Ba2PuTaO6 (Fm-3m)
functional: DFT-r2SCAN
m(Pu): 4.26 μ_B
m(Ta): 0.03 μ_B

Sc3Zr3MnAs2 (P-62m, no. 189)
functional: DFT-r2SCAN
m(Sc): -0.21 μ_B
m(Zr): -0.12 μ_B
m(Mn): 3.10 μ_B

MgNiBr4 (R-3m, no. 166)
functional: r²SCAN+U+rVV10
m(Ni): 1.63 μ_B

EuIn2P2 (P63/mmc, no. 194)
functional: r²SCAN+rVV10
m(Eu): 6.81 μ_B